DFT results

Calculations on Mg2Ga5 in C2/m with r²SCAN yield an energy above the ground-state hull of 103 meV per atom, an E_coh of 2.55 eV per atom, a DOS(E_F) of 0.32 per eV per atom, an unrenormalized Sommerfeld coefficient γ_0 of 5.32 mJ/(mol K²) and a density ρ of 5.22 g cm⁻³. With r²SCAN, we obtain for YbAu in Pnma an energy above the ground-state hull of 0.0 meV per atom, an E_coh of 3.67 eV per atom, a DOS(E_F) of 0.79 per eV per atom, an unrenormalized Sommerfeld coefficient γ_0 of 3.72 mJ/(mol K²), a density ρ of 12.82 g cm⁻³ and a spin-orbit-corrected formation energy per atom of -0.980 eV per atom. With r²SCAN, we obtain for hexagonal Sc5Al4 in P6_3/mcm, No. 193 an energy above the ground-state hull of 50 meV per atom, an E_coh of 4.23 eV per atom, a DOS(E_F) of 0.84 per eV per atom, an unrenormalized Sommerfeld coefficient γ_0 of 17.73 mJ/(mol K²) and a density ρ of 3.01 g cm⁻³. With r2SCAN+rVV10, we obtain for monoclinic Na2ThUSe4 in P2/m, No. 10 an energy above the ground-state hull of 37 meV per atom, an E_coh of 4.81 eV per atom, a DOS(E_F) of 0.51 per eV per atom, an unrenormalized Sommerfeld coefficient γ_0 of 9.68 mJ/(mol K²), a density ρ of 6.59 g cm⁻³ and a spin-orbit-corrected formation energy per atom of -1.621 eV per atom. Calculations on Ta3VRu2 in P4/mmm with r²SCAN yield an energy above the ground-state hull of 31 meV per atom, an E_coh of 7.22 eV per atom, a DOS(E_F) of 0.46 per eV per atom, an unrenormalized Sommerfeld coefficient γ_0 of 6.48 mJ/(mol K²), a density ρ of 14.1 g cm⁻³ and a spin-orbit-corrected formation energy per atom of -0.372 eV per atom. Calculations on Ba5Au2Ga in I4/mcm with r²SCAN yield an energy above the ground-state hull of 29 meV per atom, an E_coh of 3.00 eV per atom, a DOS(E_F) of 0.81 per eV per atom, an unrenormalized Sommerfeld coefficient γ_0 of 15.20 mJ/(mol K²), a density ρ of 6.16 g cm⁻³ and a spin-orbit-corrected formation energy per atom of -0.520 eV per atom. Calculations on SrSb5 in C2/m with r2SCAN+rVV10 yield an energy above the ground-state hull of 101 meV per atom, an E_coh of 2.96 eV per atom, a DOS(E_F) of 0.37 per eV per atom, an unrenormalized Sommerfeld coefficient γ_0 of 5.22 mJ/(mol K²), a density ρ of 6.38 g cm⁻³ and a spin-orbit-corrected formation energy per atom of -0.307 eV per atom. With r²SCAN, we obtain for orthorhombic Ti3CN2 in Immm, No. 71 an energy above the ground-state hull of 0.0 meV per atom, an E_coh of 6.86 eV per atom, a DOS(E_F) of 0.36 per eV per atom, an unrenormalized Sommerfeld coefficient γ_0 of 5.04 mJ/(mol K²) and a density ρ of 5.25 g cm⁻³. With r²SCAN, we obtain for hexagonal Hf2Ni3Si in P6_3/mmc, No. 194 an energy above the ground-state hull of 50 meV per atom, an E_coh of 5.88 eV per atom, a DOS(E_F) of 0.72 per eV per atom, an unrenormalized Sommerfeld coefficient γ_0 of 10.20 mJ/(mol K²), a density ρ of 11.36 g cm⁻³ and a spin-orbit-corrected formation energy per atom of -0.659 eV per atom. With r²SCAN, we obtain for Y2Ti3Si4 in P21/c an energy above the ground-state hull of 0.0 meV per atom, an E_coh of 5.40 eV per atom, a DOS(E_F) of 0.65 per eV per atom, an unrenormalized Sommerfeld coefficient γ_0 of 13.86 mJ/(mol K²) and a density ρ of 4.47 g cm⁻³. Calculations on Y4Bi2SbAs in P2/m with r2SCAN+rVV10 yield an energy above the ground-state hull of 28 meV per atom, an E_coh of 4.89 eV per atom, a DOS(E_F) of 0.12 per eV per atom, an unrenormalized Sommerfeld coefficient γ_0 of 2.24 mJ/(mol K²), a density ρ of 6.95 g cm⁻³ and a spin-orbit-corrected formation energy per atom of -1.345 eV per atom. Calculations on orthorhombic TiFe3Co4 in Pmmm, No. 47 with r²SCAN yield an energy above the ground-state hull of 25 meV per atom, an E_coh of 4.94 eV per atom, a DOS(E_F) of 0.35 per eV per atom, an unrenormalized Sommerfeld coefficient γ_0 of 6.64 mJ/(mol K²) and a density ρ of 7.89 g cm⁻³. With r²SCAN, we obtain for SrAlIrO6 in P312 an energy above the ground-state hull of 65 meV per atom, an E_coh of 5.23 eV per atom, a DOS(E_F) of 0.27 per eV per atom, an unrenormalized Sommerfeld coefficient γ_0 of 5.67 mJ/(mol K²), a density ρ of 5.64 g cm⁻³ and a spin-orbit-corrected formation energy per atom of -1.963 eV per atom. With r²SCAN, we obtain for tetragonal Ni2PdPtSn2 in P4mm, No. 99 an energy above the ground-state hull of 106 meV per atom, an E_coh of 4.54 eV per atom, a DOS(E_F) of 0.32 per eV per atom, an unrenormalized Sommerfeld coefficient γ_0 of 4.50 mJ/(mol K²), a density ρ of 11.37 g cm⁻³ and a spin-orbit-corrected formation energy per atom of -0.259 eV per atom. With r²SCAN, we obtain for tetragonal ZrCuIn2 in P4/mmm, No. 123 an energy above the ground-state hull of 40 meV per atom, an E_coh of 3.87 eV per atom, a DOS(E_F) of 0.34 per eV per atom, an unrenormalized Sommerfeld coefficient γ_0 of 3.24 mJ/(mol K²) and a density ρ of 8.23 g cm⁻³. With r²SCAN, we obtain for tetragonal Ca5Mg4Ag in P4/mmm, No. 123 an energy above the ground-state hull of 40 meV per atom, an E_coh of 2.12 eV per atom, a DOS(E_F) of 0.77 per eV per atom, an unrenormalized Sommerfeld coefficient γ_0 of 18.2 mJ/(mol K²) and a density ρ of 2.25 g cm⁻³. With r²SCAN, we obtain for Sc2FeAl8 in P4/mmm an energy above the ground-state hull of 13 meV per atom, an E_coh of 4.18 eV per atom, a DOS(E_F) of 0.30 per eV per atom, an unrenormalized Sommerfeld coefficient γ_0 of 7.7 mJ/(mol K²) and a density ρ of 3.30 g cm⁻³. With r²SCAN, we obtain for tetragonal Pt12Zn3Ge in P4/mmm, No. 123 an energy above the ground-state hull of 21 meV per atom, an E_coh of 5.12 eV per atom, a DOS(E_F) of 0.82 per eV per atom, an unrenormalized Sommerfeld coefficient γ_0 of 30.9 mJ/(mol K²), a density ρ of 18.22 g cm⁻³ and a spin-orbit-corrected formation energy per atom of -0.307 eV per atom. With r²SCAN, we obtain for rhombohedral FeRh4Si2 in R-3m, No. 166 an energy above the ground-state hull of 0.0 meV per atom, an E_coh of 5.79 eV per atom, a DOS(E_F) of 0.30 per eV per atom, an unrenormalized Sommerfeld coefficient γ_0 of 4.97 mJ/(mol K²) and a density ρ of 9.11 g cm⁻³. Calculations on orthorhombic WRu3 in Pmmn, No. 59 with r²SCAN yield an energy above the ground-state hull of 16 meV per atom, an E_coh of 6.75 eV per atom, a DOS(E_F) of 0.99 per eV per atom, an unrenormalized Sommerfeld coefficient γ_0 of 9.32 mJ/(mol K²), a density ρ of 14.38 g cm⁻³ and a spin-orbit-corrected formation energy per atom of -0.029 eV per atom. With r²SCAN, we obtain for orthorhombic Ti2ZnO in Cmcm, No. 63 an energy above the ground-state hull of 97 meV per atom, an E_coh of 4.89 eV per atom, a DOS(E_F) of 0.50 per eV per atom, an unrenormalized Sommerfeld coefficient γ_0 of 4.68 mJ/(mol K²) and a density ρ of 5.88 g cm⁻³. Calculations on tetragonal CaPd4In6 in I-42m, No. 121 with r²SCAN yield an energy above the ground-state hull of 45 meV per atom, an E_coh of 3.56 eV per atom, a DOS(E_F) of 0.52 per eV per atom, an unrenormalized Sommerfeld coefficient γ_0 of 13.3 mJ/(mol K²) and a density ρ of 7.88 g cm⁻³. With r²SCAN, we obtain for La11Ni4Al9 in Cmmm an energy above the ground-state hull of 53 meV per atom, an E_coh of 4.34 eV per atom, a DOS(E_F) of 0.59 per eV per atom, an unrenormalized Sommerfeld coefficient γ_0 of 33.6 mJ/(mol K²) and a density ρ of 5.59 g cm⁻³. With r²SCAN, we obtain for orthorhombic La6Co2Ga in Immm, No. 71 an energy above the ground-state hull of 38 meV per atom, an E_coh of 4.16 eV per atom, a DOS(E_F) of 0.91 per eV per atom, an unrenormalized Sommerfeld coefficient γ_0 of 19.35 mJ/(mol K²) and a density ρ of 6.74 g cm⁻³.